DFT results

## LaFeGeSi (space group P2$_1$/m)
r2SCAN meta-GGA results
nearest neighbours (Fe–Si): 2.34 Å
nearest neighbours (Fe–Ge): 2.47 Å
nearest neighbours (La–Si): 3.06 Å

## Ru3Al2B2 (space group Cmmm)
r2SCAN meta-GGA results
mean on site force constant (Ru): 223 N/m
mean on site force constant (Al): 167 N/m
mean on site force constant (B): 182 N/m

## potassium hexafluorobromate (KBrF$_6$) (space group R$\bar{3}$m)
DFT (PBEsol) results
calculated band gap: 3.8 eV

## copper phosphide (Cu$_5$P) (space group Cmmm)
r2SCAN meta-GGA results
mean Bader basin volume (Cu): 11.0 Å³
mean Bader basin volume (P): 15.1 Å³

## thallium calcium osmium oxide (Tl$_3$Ca$_2$OsO$_6$) (space group C2/m)
r2SCAN shifted to the HSE06 gap results
refractive index at long wavelengths: 2.84
electronic permittivity: 8.06
refractive index at 589 nm: 2.82
birefringence at long wavelengths: 0.138
birefringence at 589 nm: 0.359
onset of direct absorption at 1 per μm: 1.23 eV

## nickel platinum silicide (NiPtSi$_2$) (space group P2$_1$/m), at T = 600 K
r2SCAN meta-GGA results
frequency below which heat is carried (50%): 56 cm-1
frequency below which heat is carried (90%): 124 cm-1

## Ba3In2N4 (space group Pnna)
HSE06 hybrid DFT results
net magnetic moment: 0.0 μB per atom

## intermetallic Ru$_3$Co$_2$Al$_5$ (space group P2/m)
r2SCAN meta-GGA results
density: 7.355 g/cm³
mean distance to the nearest neighbour: 2.505 Å
lattice constant a: 6.529 Å
lattice constant b: 2.944 Å
lattice constant c: 6.530 Å
β of the conventional cell: 90.01 °

## magnesium osmium fluoride (MgOsF$_6$) (space group R$\bar{3}$)
r2SCAN meta-GGA results
electron mass (in the ab plane): 18 m_e
electron mass (along c): 28 m_e

## MnIr$_{0.5}$Pd$_{0.5}$ (space group P4/mmm), random substitutional alloy
r2SCAN meta-GGA results
mean nearest neighbour distances (Mn–Ir): 2.68 Å
mean nearest neighbour distances (Mn–Pd): 2.69 Å
mean nearest neighbour distances (Ir–Ir): 2.75 Å
mean nearest neighbour distances (Ir–Pd): 2.81 Å
mean nearest neighbour distances (Pd–Pd): 2.80 Å

## manganese iron nitride (MnFeN$_2$) (space group P$\bar{3}$m1)
r2SCAN meta-GGA results
calculated band gap: 0.0 eV

## NiMoO4 (space group Cmcm)
r2SCAN+U results
electron mass (along a): 4.5 m_e
electron mass (along c): 10 m_e
electron mass (along b): 14 m_e

## iridium zinc germanide (Ir$_2$ZnGe) (space group Fm$\bar{3}$m)
SOGGA results
formation energy: -0.2 eV per atom

## Ni5Ga2Te4 (space group P-3m1)
r2SCAN+rVV10 results
resistivity times mean free path along worst axis: 32.4 ×10⁻¹⁶ Ω m²

## intermetallic YTi$_2$Pd$_9$ (space group P4/mmm)
r2SCAN meta-GGA results
remark: metallic, and in good metals electrons carry most of the heat
bulk over shear modulus: 2.12
longitudinal sound speed: 5.26 km/s
transverse sound speed: 2.83 km/s
mean sound speed: 3.16 km/s
Debye temperature: 377 K
minimum lattice thermal conductivity: 0.98 W/(m K)

## niobium selenide (Nb$_3$Se$_2$) (space group I4/mmm)
r2SCAN meta-GGA results
electron phonon coupling lambda: 0.40
three lowest branches share of lambda: 30 %
superconducting temperature: 0.34 K
superconducting temperature anisotropic: 0.45 K
superconducting temperature by McMillan's formula: 0.39 K
superconducting temperature by Allen and Dynes formula: 0.40 K

## intermetallic MgHf$_3$Pd$_4$ (space group P4/mmm)
r2SCAN meta-GGA results
states at the Fermi level: 0.74 per eV per atom

## cadmium polonide (CdPo) (space group F$\bar{4}$3m)
r2SCAN+rVV10 results
strongest Raman line: 124 cm-1

## ordered Rb$_{0.5}$K$_{1.5}$S (space group Pmc2$_1$)
HSE06 hybrid DFT results
calculated least direct gap: 3.41 eV
calculated band gap with spin-orbit coupling: 3.40 eV

## WMo$_2$Te$_4$Se$_2$ (space group P3m1)
r2SCAN+rVV10 results
energy above hull: 66 meV/atom
cohesive energy: 4.32 eV/atom
density: 7.81 g/cm³
formation energy with spin-orbit coupling: -0.329 eV/atom

## cesium iron scandium selenide (CsFeScSe$_3$) (space group Cmcm)
r2SCAN+rVV10 results
net magnetic moment: 0.0 μB per atom

## Na$_3$Ba$_2$B$_6$O$_{12}$F (space group P6$_3$/m)
r2SCAN meta-GGA results
gap slope with pressure: 70.8 meV/GPa
calculated gap slope with log volume: -3.89 eV
calculated least direct gap slope with log volume: -3.94 eV
hydrostatic bulk modulus: 55.0 GPa

## intermetallic HfTi$_4$Nb (space group P2$_1$/m)
r2SCAN meta-GGA results
quadrupole coupling size (Nb): 38.3 MHz
highest NQR line (Nb): 6.32 MHz

## ordered In$_{0.625}$Ga$_{0.375}$Se (space group P3m1), +2% axial strain along [11$\bar{2}$0] at fixed cross-section
HSE06@PBE results
calculated band gap: 0.9 eV

## Sr$_2$K$_2$AsPO$_8$ (space group Amm2)
DFT (PBEsol) results
lowest optical phonon at the zone centre (negative if imaginary): 60.58 cm⁻¹
mean electronic relative permittivity: 2.838
long-wavelength refractive index (mean over directions): 1.685

## copper gallium tin sulfide (CuGaSnS$_4$) (space group I$\bar{4}$)
r2SCAN meta-GGA results
remark: without LO-TO splitting
highest zone-center phonon frequency: 351 cm⁻¹

## Ba3ZrF10 (space group Cmcm)
Boltzmann equation in r2SCAN results
share of the lattice thermal conductivity that is tunnelling between modes at 300 K by the Boltzmann equation in r2SCAN: 49.06 %
ratio of the lattice thermal conductivity in r2SCAN at 300 K in the best direction to that in the worst: 1.81
lattice thermal conductivity in r2SCAN at 300 K in the worst direction: 0.65 W/(m K)
mean width of the phonons, as a share of their frequency, in r2SCAN at 300 K: 6.9 %
mean lattice thermal conductivity at 300 K by the Boltzmann equation in r2SCAN: 0.89 W/(m K)

## intermetallic SrPt$_6$Ga$_4$ (space group P$\bar{6}$m2)
r2SCAN meta-GGA results
colour CIELAB (L*): 79
colour CIELAB (a*): 2
colour CIELAB (b*): 1
colour CIELAB (C*): 2

## amorphous Al$_{13.9}$Hf$_{13.9}$Y$_{13.1}$O$_{40.1}$N$_{18.9}$
r2SCAN meta-GGA results
remark: a learned potential made the glass
static dielectric constant: 16.919

## Ce4CuOS6 (space group P63mc)
r2SCAN meta-GGA results
net magnetic moment: 0.2 μB per atom

## palladium chromium sulfide (PdCr$_2$S$_4$) (space group Fd$\bar{3}$m)
r2SCAN meta-GGA results
electrons per atom (filled shells, Pd 4d): 8.9
band centre from the Fermi level (filled shells, Pd 4d): -2.62 eV
electrons per atom (filled shells, Cr 3d): 4.7
band centre from the Fermi level (filled shells, Cr 3d): -2.29 eV
electrons per atom (filled shells, S 3p): 4.6
band centre from the Fermi level (filled shells, S 3p): -3.55 eV

## lithium iron fluoride (LiFeF$_3$) (space group P2$_1$/m)
r2SCAN+U results
electron density of states mass: 0.90 m_e
effective density of conduction states at 300 K: 2.1e+19 per cm³
distance to the next conduction band of its spin: 0.48 eV
hole mass: 19 m_e
hole density of states mass: 20 m_e
effective density of valence states at 300 K: 2.3e+21 per cm³